[r²SCAN+rVV10] LaMn4Se8 [R-3m]: Fermi-level density of states = 0.52 per eV per atom
[r2SCAN] Yb2ScSbO6 [P2_1/c]: Fermi-level density of states = 0.44 per eV per atom
[r2SCAN] Y2Pt5Cu2Zn [P4/mbm]: Fermi-level density of states = 0.34 per eV per atom
[r2SCAN] Ca3Pd7Ga2 [R-3m]: Fermi-level density of states = 0.33 per eV per atom
[r2SCAN] ZrTiSnC [P6_3mc]: Fermi-level density of states = 0.43 per eV per atom
[r²SCAN+rVV10] BaZr2Bi2 [I4/mmm]: Fermi-level density of states = 0.58 per eV per atom
[r²SCAN+rVV10] Sr3Ni2Cu2Sb4 [P-3m1]: Fermi-level density of states = 0.49 per eV per atom
[r²SCAN+rVV10] La4PdTe3 [P2/c]: Fermi-level density of states = 0.59 per eV per atom
[r2SCAN] Zr2Cu2Al3 [Cmcm]: Fermi-level density of states = 0.29 per eV per atom
[r²SCAN+rVV10] MnTa2S5 [Cmcm]: Fermi-level density of states = 0.18 per eV per atom
[r2SCAN] BaSrMg2In2 [P-3m1]: Fermi-level density of states = 0.45 per eV per atom
[r2SCAN] TiTa4Se8 [P63/mmc]: Fermi-level density of states = 0.34 per eV per atom